* Mn2V3F10 [C2/m]: r2SCAN+U magnetic moment per formula unit 1.00 μB
* HoCsSe2 [R-3m]: DFT-r2SCAN (remark: another spin order may be lower) net magnetic moment 4.0 μB/formula unit
* NaYSn2Se4 [C2/m]: HSEsol magnetic moment 0.00 μB per formula unit
* RbYO2 [R-3m]: DFT-r2SCAN magnetic moment 0.00 μB per formula unit
* Rb3BaIO6 [R-3c]: DFT-r2SCAN net magnetic moment 0.00 μB per formula unit
* Rb2GeVF6 [Fm-3m]: r2SCAN+U total magnetic moment per formula unit 3.0 μB
* BaSr(O2)2 [P-1]: DFT-r2SCAN total spin moment 0.00 μB/formula unit
* MnCo3Ni [R3m]: DFT-r2SCAN (remark: another spin order may be lower) net magnetic moment per formula unit 8.90 μB
* La2MoO5 [P4/m]: DFT-r2SCAN net magnetic moment 0.00 μB/formula unit
* SnHfReS6 [P3m1]: rev-vdW-DF2 (remark: another spin order may be lower) magnetic moment 0.82 μB per formula unit
* NaAg2Sb [I-42d]: r2SCAN+rVV10 magnetic moment 0.00 μB per formula unit
* AlCl3 [P63/mmc]: r2SCAN+rVV10 net magnetic moment 0.00 μB per formula unit
* Mg4CoNiO6 [C2/m]: DFT (LDA) (remark: another spin order may be lower) total spin moment 5.00 μB/formula unit
* Zn2CrGe2 [Imm2]: DFT-PBE (remark: another spin order may be lower) total spin moment per formula unit 1.81 μB
* CoS [P4/nmm]: HSE06+D3(BJ) (remark: doubtful: it relaxed to a cell whose proportions differ from the given one's by over 8%; other calculations of this phase find no net moment) net moment 0.74 μB/formula unit
* Ga3O3(AsO4) [R3m]: DFT-r2SCAN total spin moment 0.00 μB per formula unit
* Co4GeN [C2/c]: DFT-r2SCAN total magnetic moment 0.00 μB per formula unit
* K3GaP2 [Ibam]: DFT-HSE06 net magnetic moment per formula unit 0.00 μB
* Ra2NiPoO6 [R-3m]: r2SCAN+U magnetic moment 0.00 μB per formula unit
* TaO2Cl [Cmcm]: r2SCAN+rVV10 magnetic moment 0.00 μB/formula unit
* K2CdSiS4 [C222]: HSEsol magnetic moment 0.00 μB per formula unit
* Sr8Ca15ZnSb16 [Cm]: HSEsol magnetic moment per formula unit 0.00 μB
* NiPdGe2Co4O8 [C2/m]: DFT-PBE magnetic moment 0.46 μB per formula unit
* B2 LuIr [Pm-3m]: B3LYP net moment per formula unit 0.1 μB
* LiSc2RuO6 [C2/m]: DFT-HSE06 (remark: another spin order may be lower) total spin moment 3.0 μB/formula unit
* ZnCr3(SO4)6 [R3]: r2SCAN+U net moment 8.00 μB/formula unit
* LiMg4RhF12 [P21]: DFT-r2SCAN total spin moment 0.00 μB per formula unit
* Pb2MnO4 [P-421c]: DFT-HSE06 (remark: in its own antiferromagnetic order) net moment 0.00 μB/formula unit
* KBi2CuS4 [P2/m]: DFT-PBEsol net moment 0.00 μB per formula unit
* Ta2FeCoPd4 [Cmmm]: DFT (LDA) (remark: another spin order may be lower) magnetic moment 2.70 μB per formula unit
* YNiF5 [C2/c]: DFT-r2SCAN (remark: not the ground state) net magnetic moment per formula unit 2.00 μB
* BeSiP2 [I-42d]: LAK total spin moment 0.00 μB/formula unit